Computed values

rev-vdW-DF2 run on rhombohedral In3Se2Te2 (space group No. 166) finished: volume of the conventional unit cell (hexagonal axes, Z = 3) = 594.9 Å³
r2SCAN meta-GGA run on Al2Ga2Sb3As (space group P3m1) finished: unit cell volume = 219.5 Å³, number of atoms in the cell = 8, volume per atom = 27.43 Å³